1. triclinic NaSi3BO8 (space group P-1, #2): r²SCAN+rVV10 total magnetic moment 0.00 μB/formula unit
2. orthorhombic Co2FeS4 (space group Imma, #74): r2SCAN total magnetic moment 1.59 μB/formula unit
3. BaSr2Ru3O9 (space group Cmmm): PBE (remark: another spin order may be lower) total magnetic moment 5.43 μB/formula unit
4. trigonal Li2HfN2 (space group P-3m1, #164): optB86b-vdW total magnetic moment 0.00 μB/formula unit
5. cubic TiPt2Zn (space group Fm-3m, #225): r2SCAN total magnetic moment 0.00 μB/formula unit
6. NaPtI4 (space group C2/m): r²SCAN+rVV10 total magnetic moment 0.00 μB/formula unit
7. Gd2Rh5C4 (space group Fmmm): PBE+U (remark: another spin order may be lower) total magnetic moment 15.05 μB/formula unit
8. tetragonal BaMgCl4 (space group I4_1/a, #88): r²SCAN+rVV10 total magnetic moment 0.00 μB/formula unit
9. trigonal Mg2EuAs2 (space group P-3m1, #164): r²SCAN+SOC total magnetic moment 6.98 μB/formula unit
10. hexagonal rubidium hexafluoromanganate(IV) (Rb2MnF6) (space group P6_3mc, #186): r²SCAN+U+rVV10 (remark: the magnetic order is undecided) total magnetic moment 3.00 μB/formula unit
11. monoclinic CsCrP2Se7 (space group C2, #5): PBEsol (remark: other calculations of this phase find no net moment) total magnetic moment 3.00 μB/formula unit
12. CoFeF5 (space group Immm): r²SCAN+U total magnetic moment 0.00 μB/formula unit
13. Li3MnCl6 (space group P21/c): r²SCAN+U total magnetic moment 0.00 μB/formula unit
14. nickel(II) orthosilicate spinel: HSE06 (remark: other calculations of this phase find no net moment) total magnetic moment 4.00 μB/formula unit
15. orthorhombic FePtCu (space group Imm2, #44): HSE06 total magnetic moment 3.71 μB/formula unit
16. monoclinic Ni2Ge3O8 (space group C2/m, #12): r²SCAN+U total magnetic moment 0.00 μB/formula unit
17. tetragonal LaZr2VO8 (space group I-42m, #121): r2SCAN total magnetic moment 0.00 μB/formula unit
18. Hg3Te2I2 (space group I213): r2SCAN total magnetic moment 0.00 μB/formula unit
19. rhombohedral NaAsF6 (space group R-3): r2SCAN total magnetic moment 0.00 μB/formula unit
20. monoclinic SrMnNiF7 (space group C2, #5): PBE+U (remark: another spin order may be lower) total magnetic moment 2.0 μB/formula unit
21. PbGeF4 (space group P4/nmm): r²SCAN+rVV10 total magnetic moment 0.00 μB/formula unit
22. trigonal Mn3HgSe2Te2 (space group P3m1, #156): AM05 (remark: not the ground state) total magnetic moment 14.91 μB/formula unit
23. hexagonal mercuric sulfide (HgS) (space group P6_222, #180): PBE total magnetic moment 0.00 μB/formula unit
24. rosiaite-type calcium metaantimonate: r²SCAN+rVV10 total magnetic moment 0.00 μB/formula unit